Simulation summary

[r2SCAN+U] monoclinic O9V3Y2 [P2_1, no. 4]: formation energy = -3.0 eV/atom
[LDA] triclinic C7H7ClN2O [P-1, no. 2] (remark: doubtful: it includes the strain energy of another functional's geometry): formation energy = -0.3 eV/atom
[HSE06] monoclinic AlAuCu2Mg4 [C2/m, no. 12] (remark: doubtful): formation energy = -0.2 eV/atom
[r2SCAN+SOC] CrB-type BMo (remark: doubtful: it includes the strain energy of another functional's geometry): formation energy = -0.5 eV/atom [experimental value: BMo (phase not stated): formation enthalpy = -21 kcal/mol (298 K)]
[r2SCAN] Zn2In2Sn [P2/m]: formation energy = 0.1 eV/atom
[rVV10] tetragonal Co2FeNPt [P4/mmm, no. 123]: formation energy = -0.1 eV/atom
[r2SCAN] Ca2Si3 [Cmcm]: formation energy = -0.5 eV/atom
[PBEsol] rhombohedral AlZn3 [R-3m, no. 166]: formation energy = 0.0 eV/atom
[rMS-RPBEl] NbSnPt2Se8 [P2/m] (remark: doubtful: it includes the strain energy of another functional's geometry): formation energy = -0.3 eV/atom
[PET-OMat-S (machine-learned potential)] monoclinic Be2BiGe2P3 [C2, no. 5]: formation energy = -0.1 eV/atom
[r2SCAN+rVV10] rhombohedral Bi2InTe4 [R-3m, no. 166]: formation energy = -0.3 eV/atom
[r2SCAN] cubic F5Nb2 [Im-3m, no. 229]: formation energy = -3.0 eV/atom
[r2SCAN+rVV10] orthorhombic BiCaN [Pbcm, no. 57]: formation energy = -0.7 eV/atom
[r2SCAN] Cs2Cu2PuO6 [R-3m]: formation energy = -1.7 eV/atom
[PET-OMAD-S (machine-learned potential)] orthorhombic GeTi5 [Cmmm, no. 65]: formation energy = -0.3 eV/atom
[r2SCAN] rhombohedral AlAsBSb [R3m, no. 160]: formation energy = 0.3 eV/atom